Simulation summary

| Crystal | Symmetry | Functional | Remark | Result |
|---|---|---|---|---|
| MgLa<sub>2</sub>SiO<sub>6</sub> | #87 | HSE06 | - | volume of the unit cell (20 atoms) 219.2 Å³ |
| La<sub>3</sub>Y<sub>3</sub>Al<sub>2</sub>C<sub>2</sub> | #69 | PBEsol | - | volume of the unit cell 995.1 Å³; number of formula units Z 4 |
| ZrTiCu<sub>2</sub>Ge<sub>4</sub> | #99 | r²SCAN | - | volume of the unit cell 125.5 Å³; number of formula units Z 1 |
| ordered Al<sub>0.25</sub>In<sub>0.5</sub>Ga<sub>0.25</sub>N | #8 | PBEsol | - | volume of the unit cell 418.7 Å³; number of atoms in the cell 32; volume per atom 13.08 Å³ |
| epsilon-InSe | - | LDA | - | volume of the unit cell 221.5 Å³; number of atoms in the cell 8 |
| AlSO2Cl3 | P-1 | r2SCAN+D4 | - | volume of the unit cell (Z = 2) 312.6 Å³ |
| NaScSn<sub>2</sub>O<sub>6</sub> | #123 | r²SCAN | - | volume of the unit cell (10 atoms) 125.9 Å³ |
| Zr<sub>3</sub>Ni<sub>4</sub>Ge<sub>4</sub> | #71 | SevenNet-l3i5 (machine-learned potential) | - | volume of the unit cell 335.7 Å³; number of formula units Z 2 |
| PmRhTeO<sub>6</sub> | #163 | r²SCAN | - | volume of the unit cell (18 atoms) 237.2 Å³ |
| Sc<sub>2</sub>SiTe<sub>5</sub> | #12 | r2SCAN+rVV10 | - | volume of the unit cell (96 atoms) 2926 Å³ |
| Ta2AlC MAX phase | P63/mmc | r2SCAN+D4 | - | volume of the unit cell (Z = 2) 113.5 Å³; volume per atom 14.19 Å³ |
| CsTlCu<sub>2</sub>Br<sub>4</sub> | #23 | LDA | - | volume of the unit cell (16 atoms) 458.0 Å³ |
| Cr<sub>3</sub>Rh<sub>7</sub> | #12 | r²SCAN | - | volume of the unit cell (Z = 2) 271.8 Å³; volume per atom 13.59 Å³ |
| AlB2-type YB<sub>2</sub> | #191 | PBE | - | volume of the unit cell 36.25 Å³; number of atoms in the cell 3 |
| SnB<sub>2</sub>VO<sub>6</sub> | #148 | MACE-MPA-0 (machine-learned potential) | doubtful: this method may have relaxed the cell to another structure than the given one | volume of the unit cell (hexagonal axes) 307.8 Å³; number of atoms in the cell 30 |
| RbAuS<sub>2</sub> | #127 | SevenNet-l3i5 (machine-learned potential) | - | volume of the unit cell (8 atoms) 219.2 Å³ |
| Pd4Sn | Fdd2 | PBEsol | - | volume of the unit cell (Z = 8) 626.3 Å³; volume per atom 15.66 Å³ |
| Cu2NiSnO4 | P2/m | r2SCAN+U | - | volume of the unit cell (Z = 1) 97.28 Å³ |
| Sr<sub>6</sub>PbO<sub>8</sub> | #225 | HSE06 | - | volume of the unit cell (Z = 4) 1058 Å³ |
| Nb | Im-3m | PET-OMAD-S (machine-learned potential) | - | volume of the unit cell 35.08 Å³; number of atoms in the cell 2 |
| PbNiTeO6 | P-31c | r2SCAN+U | - | volume of the unit cell (Z = 2) 214.9 Å³ |
| Sc3IrRh2Sn3 | P-62m | PET-OMAD-S (machine-learned potential) | - | volume of the unit cell (9 atoms) 165.8 Å³ |
| HfAl4C4 | P-3m1 | revTPSS | - | volume of the unit cell 210.1 Å³; number of formula units Z 2; volume per atom 11.67 Å³ |
| NiSb<sub>4</sub>Te<sub>7</sub> | #164 | r2SCAN+rVV10 | - | volume of the unit cell 359.4 Å³; number of formula units Z 1 |
| V8Pd | I4/mmm | r²SCAN | - | volume of the unit cell 240.8 Å³; number of atoms in the cell 18 |
| Li<sub>4</sub>Mn<sub>3</sub>SnO<sub>8</sub> | #12 | r2SCAN+U | - | volume of the unit cell 313.0 Å³; number of formula units Z 2; volume per atom 9.780 Å³ |
| Ti6Al2C | Fm-3m | LDA | doubtful | volume of the unit cell (36 atoms) 527.5 Å³ |
| TiMnInC | #186 | HSE03 | - | volume of the unit cell (Z = 2) 120.1 Å³; volume per atom 15.01 Å³ |
| KGaGe | #187 | r²SCAN | - | volume of the unit cell (Z = 1) 83.82 Å³; volume per atom 27.94 Å³ |
| RbKCuP | Pnma | r2SCAN+rVV10 | - | volume of the unit cell 448.6 Å³; number of atoms in the cell 16; volume per atom 28.04 Å³ |
| MgNiP4O12 | C2/c | r2SCAN+U | - | volume of the unit cell 839.5 Å³; number of atoms in the cell 72 |
| AgCu<sub>3</sub>Al<sub>3</sub> | #107 | HSE06 | - | volume of the unit cell (Z = 2) 196.1 Å³ |